First-principles data

Task: estimate the optB88-vdW result for cerium monosulfide in Fm-3m, No. 225.
Answer: cell volume V (Z = 4) 187.3 Å³ and volume per atom 23.41 Å³

Q: What does DFT-PBEsol give for AsAuO7P2 in C2, No. 5?
A: The cell volume V (Z = 2) is 283.4 Å³.

Task: estimate the r2SCAN+U+rVV10 result for Fr2I4Ni in P2_1/m, No. 11.
Answer: cell volume V (14 atoms) 643.7 Å³

Q: What does DFT-HSE06 give for NPSr3 in Cm, No. 8?
A: The cell volume V (Z = 6) is 827.7 Å³ and the volume per atom is 27.59 Å³.

Q: What does DFT-r2SCAN give for Ga3La2Ni in P6/mmm, No. 191?
A: The cell volume V is 274.8 Å³, the number of formula units Z is 2 and the volume per atom is 22.90 Å³.

Task: estimate the DFT-r2SCAN result for elpasolite cesium sodium yttrium fluoride in Fm-3m, No. 225.
Answer: cell volume V (40 atoms) 735.2 Å³

Task: estimate the DFT (LDA) result for AlLaZn12 in Fm-3c, No. 226.
Answer: cell volume V 1678 Å³ and number of formula units Z 8

Q: What does DFT (LDA) give for AgAlCd2S4 in I-42m, No. 121?
A: The cell volume V (Z = 2) is 350.5 Å³.

Task: estimate the PET-OMAD-S (machine-learned potential) result for AuPSr2 in Fm-3m, No. 225.
Answer: cell volume V (16 atoms) 405.4 Å³

Q: What does DFT-r2SCAN give for AgC3N3O in Pbca, No. 61?
A: The cell volume V is 941.4 Å³, the number of atoms in the cell is 64 and the volume per atom is 14.71 Å³.

Q: What does DFT-r2SCAN give for Ca2Cs2F7Rb in I4/mmm, No. 139?
A: The cell volume V (Z = 2) is 474.7 Å³.

Task: estimate the DFT-PBEsol result for zinc-blende SiGe in F-43m.
Answer: cell volume V 171.9 Å³, number of formula units Z 4 and volume per atom 21.49 Å³

Task: estimate the DFT-PBEsol result for Cu5Ge in R32, No. 155.
Answer: cell volume V (hexagonal axes, 18 atoms) 213.7 Å³

Task: estimate the DFT-PBEsol result for calcium disilicide in P4_332, No. 212.
Answer: cell volume V (Z = 4) 252.4 Å³ and volume per atom 21.04 Å³

Q: What does MACE-MPA-0 (machine-learned potential) give for HfTe8W in P422, No. 89?
A: The cell volume V (Z = 1) is 300.7 Å³.

Task: estimate the PET-OMAD-S (machine-learned potential) result for MoRu in Pmma, No. 51.
Answer: cell volume V (4 atoms) 57.13 Å³ and volume per atom 14.28 Å³